Calculated properties

* ScNbO4 [P-421m]: r²SCAN net magnetisation 0.00 μB per formula unit
* AgMn2GaTe4 [#121]: PBEsol (remark: not the ground state) magnetic moment 9.79 μB/formula unit
* Ba3U2O4N3 [Immm]: r²SCAN total magnetic moment 0.00 μB per formula unit
* Ba3SiTe3Se2 [#90]: SCAN total spin moment 0.00 μB per formula unit
* La2Tc3O9 [#165]: r2SCANh total spin moment per formula unit 0.00 μB
* DyCuAs2 [#129]: HSE06 (remark: other calculations of this phase find no net moment) total spin moment per formula unit 4.97 μB
* zinc manganese oxide [#74]: MS2 net magnetic moment 2.00 μB per formula unit
* Fe3Rh [#221]: rSCAN (remark: not the ground state) total magnetic moment 9.84 μB/formula unit
* AlBP2 [I-42d]: r2SCAN+rVV10 magnetic moment 0.00 μB/formula unit
* lanthanum tungsten nitride [#33]: HSE06 magnetic moment 0.00 μB/formula unit
* LiNbO3-type manganese(II) titanate: r2SCAN+U+rVV10 total magnetic moment 0.00 μB per formula unit
* AgMg2AlSe4 [#31]: r²SCAN magnetic moment 0.00 μB per formula unit
* Fe2Si [P4/mmm]: BEEF-vdW (remark: other calculations of this phase find no net moment) magnetic moment per formula unit 2.26 μB
* Cr2CoIr [#139]: r²SCAN magnetic moment 0.00 μB per formula unit
* Fe7Ni [C2/m]: PBEsol (remark: another spin order may be lower) magnetic moment 17.99 μB per formula unit
* ThNiRhGa2 [#129]: r²SCAN total spin moment 0.00 μB/formula unit